Computed values

formula; symmetry; method; unit cell volume [Å³]; number of formula units Z
Ag₈AlGa₅; Pm; PET-MAD-S 1.6 (machine-learned potential); 238.4; 1